First-principles data

Compound & Symmetry & Functional & Remark & Result \\
\hline
monoclinic PtNb$_{2}$Ta$_{2}$ & Cm & DFT (r2SCAN) & - & cell volume V (Z = 2) 173.8 Å³ \\
cubic Be$_{3}$Mn & Pm$\bar{3}$m & DFT (LDA) & - & conventional cell volume (Z = 1) 32.28 Å³ \\
orthorhombic Zn$_{5}$Co$_{2}$La & Immm & DFT (r2SCAN) & - & unit-cell volume (16 atoms) 256.9 Å³ \\
tetragonal CuRbC$_{2}$ & P4$_{2}$/mmc & MS-PBEl & - & unit-cell volume (8 atoms) 214.5 Å³ \\
trigonal PdBe$_{11}$Se$_{12}$ & P321 & DFT (r2SCAN) & - & conventional cell volume (Z = 3) 1298 Å³ \\
orthorhombic Nb$_{2}$C & Pnnm & DFT (r2SCAN) & - & unit-cell volume 84.00 Å³; number of formula units Z 2 \\
hexagonal In$_{2}$Zn$_{4}$O$_{7}$ & P6$_{3}$/mmc & DFT (r2SCAN) & - & unit-cell volume 328.1 Å³; number of atoms in the cell 26 \\
Ca2WO5 & C2/c & DFT (r2SCAN) & - & volume of the conventional unit cell 419.8 Å³; number of atoms in the cell 32 \\
orthorhombic SnNa$_{2}$I$_{4}$ & Cmmm & PET-OMat-S (machine-learned potential) & - & conventional cell volume 561.4 Å³; number of formula units Z 2; volume per atom 40.10 Å³ \\
BeNiF6 & P21/c & r2SCAN+rVV10 & - & volume of the unit cell (Z = 4) 325.1 Å³ \\
rhombohedral FeBiO$_{3}$ & - & PET-OMat-S (machine-learned potential) & not the ground state & volume of the conventional unit cell (hexagonal axes, 30 atoms) 387.8 Å³ \\
tetragonal Li$_{6}$SiWTe$_{8}$ & P$\bar{4}$2m & DFT-PBE & - & unit cell volume 584.9 Å³; number of formula units Z 1 \\
monoclinic Fe$_{5}$Si & C2/m & SevenNet-l3i5 (machine-learned potential) & - & cell volume 133.7 Å³; number of atoms in the cell 12 \\
tetragonal In$_{2}$SbBi & I$\bar{4}$2d & hybrid DFT (HSE06) & - & conventional cell volume (Z = 4) 587.1 Å³ \\
titanium niobium tungsten carbide Ti2NbWC4 & P2/m & DFT (r2SCAN) & - & unit cell volume 83.44 Å³; number of formula units Z 1 \\
rhombohedral AlAu$_{3}$ & R$\bar{3}$m & hybrid DFT (HSE06) & - & volume of the conventional unit cell (hexagonal axes, Z = 3) 206.3 Å³ \\
orthorhombic Nb$_{2}$MgO$_{6}$ & Pnma & hybrid DFT (HSE06) & - & unit cell volume (Z = 4) 413.3 Å³ \\
rhombohedral ZnCdBe$_{2}$Se$_{4}$ & R3m & DFT (r2SCAN) & - & cell volume (hexagonal axes) 510.5 Å³; number of atoms in the cell 24; volume per atom 21.27 Å³ \\
orthorhombic CdMg$_{2}$Te$_{3}$ & Imm2 & r2SCAN+rVV10 & - & unit cell volume 405.2 Å³; number of formula units Z 2 \\
trigonal SnGe & P3m1 & hybrid DFT (HSE06) & - & conventional cell volume 174.1 Å³; number of formula units Z 3 \\
tetragonal PbSn$_{3}$Ga$_{4}$ & I$\bar{4}$2m & DFT-PBEsol & - & unit-cell volume 371.2 Å³; number of formula units Z 2 \\
tetragonal Ga$_{3}$Al$_{3}$Ni$_{4}$V$_{2}$ & I4/mmm & PET-OMat-S (machine-learned potential) & - & cell volume V 308.3 Å³; number of atoms in the cell 24; volume per atom 12.84 Å³ \\
NbNiCuAl & F-43m & DFT (r2SCAN) & - & cell volume (Z = 4) 216.3 Å³; volume per atom 13.52 Å³ \\
orthorhombic ordered W$_{0.5}$Mo$_{0.5}$S$_{2}$ & Pmmn & r2SCAN+rVV10 & - & unit cell volume (12 atoms) 219.5 Å³ \\
trigonal SiC & P3m1 & DFT (r2SCAN) & - & cell volume (8 atoms) 85.12 Å³; volume per atom 10.64 Å³ \\
trigonal CdSiNCl & P3m1 & DFT (LDA) & - & volume of the conventional unit cell (8 atoms) 135.6 Å³; volume per atom 16.95 Å³ \\
zinc-blende AlAs & F-43m & GFN1-xTB (tight binding) & - & unit cell volume (Z = 4) 173.7 Å³; volume per atom 21.71 Å³ \\
orthorhombic Ni$_{3}$Pt$_{2}$CoMn$_{2}$ & Amm2 & DFT-PBEsol & - & unit cell volume 192.8 Å³; number of atoms in the cell 16; volume per atom 12.05 Å³ \\
tetragonal Zn$_{3}$CoTi$_{4}$ & P4/mmm & r2SCAN+rVV10 & - & conventional cell volume (Z = 1) 115.7 Å³ \\
tetragonal SnZr$_{3}$O$_{8}$ & I$\bar{4}$2m & DFT (r2SCAN) & - & unit cell volume (Z = 2) 273.6 Å³ \\
RhSn2 & Cmce & DFT (r2SCAN) & - & volume of the conventional unit cell 493.4 Å³; number of atoms in the cell 24; volume per atom 20.56 Å³ \\
W3SnS7Se & P3m1 & BEEF-vdW & - & cell volume 253.7 Å³; number of atoms in the cell 12; volume per atom 21.14 Å³ \\